Computed values

Calculations on TmFeBi3 (space group Pbcm) with DFT (PBE) yield a conventional cell volume (Z = 4) of 512.0 Å³.

With HSE06 hybrid DFT, we obtain for NbRu6Si5 (space group Cmmm) a conventional cell volume of 308.6 Å³ and a number of formula units Z of 2.

Calculations on Cs3RbAg2P2 (space group Pm) with PBEsol+D3(BJ) yield a conventional cell volume of 241.8 Å³ and a number of atoms in the cell of 8.

With rVV10, we obtain for Hf2NbSnS8 (space group P2/m) a conventional cell volume (12 atoms) of 268.6 Å³ and a volume per atom of 22.39 Å³.

With rVV10, we obtain for triclinic C₁₂H₁₂Cl₄AuN₂ (space group No. 2) a conventional cell volume (31 atoms) of 361.9 Å³.

Calculations on CdI2-type silicon disulfide with rev-vdW-DF2 yield a conventional cell volume of 54.92 Å³ and a number of atoms in the cell of 3.

With MACE-MPA-0 (machine-learned potential), we obtain for orthorhombic PbAg₂GeS₄ (space group No. 40) a conventional cell volume of 738.1 Å³ and a number of atoms in the cell of 32.

With r2SCAN meta-GGA, we obtain for hexagonal CrTiC₂ (space group No. 194) a conventional cell volume (8 atoms) of 72.80 Å³.

Calculations on hexagonal PdCeP (space group No. 194) with r2SCAN meta-GGA yield a conventional cell volume (Z = 2) of 122.6 Å³.

With r2SCAN+rVV10, we obtain for cubic RaLiF₃ (space group No. 221) a conventional cell volume (Z = 1) of 66.50 Å³.

With r2SCAN meta-GGA, we obtain for orthorhombic Pb₂AcNaSe₂S₂ (space group No. 44) a conventional cell volume (Z = 2) of 454.1 Å³.

Calculations on Ba3In(BO3)3 (space group R-3) with r2SCAN meta-GGA yield a conventional cell volume (hexagonal axes) of 1330 Å³ and a number of formula units Z of 6.